First-principles data

At the PBEsol, harmonic level, CsTlI4 (space group I-4) (element: Cs) shows an ω_upper/ω_lower for the first phonon band gap (PBEsol, 1 if none) of 1.82, a harmonic ZPVE at the GGA-PBEsol level of 10.5 meV atom⁻¹, a vibrational contribution to the entropy at T = 298 K from DFT-PBEsol of 397.2 J/(mol K), a constant-volume heat capacity at 298 K (PBEsol, harmonic approximation) of 148.2 J/(mol K) and a mean vibration frequency ⟨ω⟩ of cesium atoms with the PBEsol functional of 28 cm-1.
According to PBEsol, harmonic, Ba₂Cd(BO₃)₂ (space group R3̄m, no. 166) has an ω_upper/ω_lower for the first phonon band gap (PBEsol, 1 if none) of 1.55, a harmonic ZPVE at the GGA-PBEsol level of 77.9 meV atom⁻¹, a vibrational contribution to the entropy at T = 298 K from DFT-PBEsol of 253 J/(mol K) and a constant-volume heat capacity at 298 K (PBEsol, harmonic approximation) of 197 J/(mol K).
According to PBEsol, harmonic, vacancy-ordered double perovskite Cs2TeBr6 (space group Fm-3m) (element: Cs) has an ω_upper/ω_lower for the first phonon band gap (PBEsol, 1 if none) of 1.2, a harmonic ZPVE at the GGA-PBEsol level of 14.7 meV atom⁻¹, a vibrational contribution to the entropy at T = 298 K from DFT-PBEsol of 491.4 J/(mol K), a constant-volume heat capacity at 298 K (PBEsol, harmonic approximation) of 220.5 J/(mol K), a mean vibration frequency ⟨ω⟩ of cesium atoms with the PBEsol functional of 41 cm-1 and a 1D u_rms (Cs, 298 K, PBEsol) of 0.208 Å.
At the PBEsol, harmonic level, Th₂IrI₂ (space group R3̄m, no. 166) shows an ω_upper/ω_lower for the first phonon band gap (PBEsol, 1 if none) of 1, a harmonic ZPVE at the GGA-PBEsol level of 16.7 meV atom⁻¹, a vibrational contribution to the entropy at T = 298 K from DFT-PBEsol of 240.0 J/(mol K) and a constant-volume heat capacity at 298 K (PBEsol, harmonic approximation) of 122.5 J/(mol K).
According to PBEsol, harmonic, NaRhGe (space group P4/nmm, no. 129) (element: Rh) has an ω_upper/ω_lower for the first phonon band gap (PBEsol, 1 if none) of 1.17, a harmonic ZPVE at the GGA-PBEsol level of 31.3 meV atom⁻¹, a vibrational contribution to the entropy at T = 298 K from DFT-PBEsol of 98.4 J/(mol K), a mean vibration frequency ⟨ω⟩ of rhodium atoms with the PBEsol functional of 168 cm-1, a rhodium mean force constant ⟨F⟩ calculated with PBEsol of 201 N/m and a 1D u_rms (Rh, 0 K, PBEsol) of 0.0358 Å.
At the PBEsol, harmonic level, SrSb₂O₆ (space group P6₃/mcm, no. 193) shows an ω_upper/ω_lower for the first phonon band gap (PBEsol, 1 if none) of 1.27, a harmonic ZPVE at the GGA-PBEsol level of 67.5 meV atom⁻¹, a vibrational contribution to the entropy at T = 298 K from DFT-PBEsol of 179.1 J/(mol K) and a constant-volume heat capacity at 298 K (PBEsol, harmonic approximation) of 169.2 J/(mol K).
According to PBEsol, harmonic, LuYH₃ (space group Fd3̄m, no. 227) has an ω_upper/ω_lower for the first phonon band gap (PBEsol, 1 if none) of 4.92, a harmonic ZPVE at the GGA-PBEsol level of 125.6 meV atom⁻¹, a vibrational contribution to the entropy at T = 298 K from DFT-PBEsol of 86.0 J/(mol K) and a constant-volume heat capacity at 298 K (PBEsol, harmonic approximation) of 61.0 J/(mol K).
According to PBEsol, harmonic, NaLaS2 (space group P2/m) has an ω_upper/ω_lower for the first phonon band gap (PBEsol, 1 if none) of 1, a harmonic ZPVE at the GGA-PBEsol level of 29.9 meV atom⁻¹, a vibrational contribution to the entropy at T = 298 K from DFT-PBEsol of 136.8 J/(mol K) and a constant-volume heat capacity at 298 K (PBEsol, harmonic approximation) of 94.4 J/(mol K).
At the PBEsol, harmonic level, Li4UO5 (space group I4/m) shows an ω_upper/ω_lower for the first phonon band gap (PBEsol, 1 if none) of 1.04, a harmonic ZPVE at the GGA-PBEsol level of 61.8 meV atom⁻¹, a vibrational contribution to the entropy at T = 298 K from DFT-PBEsol of 194 J/(mol K) and a constant-volume heat capacity at 298 K (PBEsol, harmonic approximation) of 198 J/(mol K).
According to PBEsol, harmonic, RuRh₃Ga₄ (space group Im3̄m, no. 229) has an ω_upper/ω_lower for the first phonon band gap (PBEsol, 1 if none) of 1, a harmonic ZPVE at the GGA-PBEsol level of 31.6 meV atom⁻¹, a vibrational contribution to the entropy at T = 298 K from DFT-PBEsol of 255.2 J/(mol K) and a constant-volume heat capacity at 298 K (PBEsol, harmonic approximation) of 188.0 J/(mol K).
According to PBEsol, harmonic, MgInAlO₄ (space group C2/m, no. 12) has an ω_upper/ω_lower for the first phonon band gap (PBEsol, 1 if none) of 1, a harmonic ZPVE at the GGA-PBEsol level of 73.8 meV atom⁻¹ and a vibrational contribution to the entropy at T = 298 K from DFT-PBEsol of 110.6 J/(mol K).
According to PBEsol, harmonic, Cs₂PaCl₆ (space group Fm3̄m, no. 225) (element: Cs) has an ω_upper/ω_lower for the first phonon band gap (PBEsol, 1 if none) of 1.22, a harmonic ZPVE at the GGA-PBEsol level of 20.4 meV atom⁻¹, a vibrational contribution to the entropy at T = 298 K from DFT-PBEsol of 446.4 J/(mol K), a constant-volume heat capacity at 298 K (PBEsol, harmonic approximation) of 216.0 J/(mol K), a mean vibration frequency ⟨ω⟩ of cesium atoms with the PBEsol functional of 39 cm-1 and a 1D u_rms (Cs, 298 K, PBEsol) of 0.220 Å.
According to PBEsol, harmonic, La3SbSe2 (space group P63/mmc) has an ω_upper/ω_lower for the first phonon band gap (PBEsol, 1 if none) of 1, a harmonic ZPVE at the GGA-PBEsol level of 22.2 meV atom⁻¹ and a vibrational contribution to the entropy at T = 298 K from DFT-PBEsol of 243.6 J/(mol K).
According to PBEsol, harmonic, Tl2HgZnF6 (space group R-3) has an ω_upper/ω_lower for the first phonon band gap (PBEsol, 1 if none) of 1, a harmonic ZPVE at the GGA-PBEsol level of 28.2 meV atom⁻¹, a vibrational contribution to the entropy at T = 298 K from DFT-PBEsol of 417 J/(mol K) and a constant-volume heat capacity at 298 K (PBEsol, harmonic approximation) of 234 J/(mol K).
According to PBEsol, harmonic, Gd2NiCoO6 (space group R-3) has an ω_upper/ω_lower for the first phonon band gap (PBEsol, 1 if none) of 1.15, a harmonic ZPVE at the GGA-PBEsol level of 57.3 meV atom⁻¹ and a vibrational contribution to the entropy at T = 298 K from DFT-PBEsol of 233 J/(mol K).
According to PBEsol, harmonic, Hf₂MoGe₂ (space group P4/mbm, no. 127) (element: Ge) has an ω_upper/ω_lower for the first phonon band gap (PBEsol, 1 if none) of 1.03, a harmonic ZPVE at the GGA-PBEsol level of 32.1 meV atom⁻¹, a vibrational contribution to the entropy at T = 298 K from DFT-PBEsol of 163.5 J/(mol K), a mean vibration frequency ⟨ω⟩ of germanium atoms with the PBEsol functional of 218 cm-1, a germanium mean force constant ⟨F⟩ calculated with PBEsol of 217 N/m and a 1D u_rms (Ge, 0 K, PBEsol) of 0.0349 Å.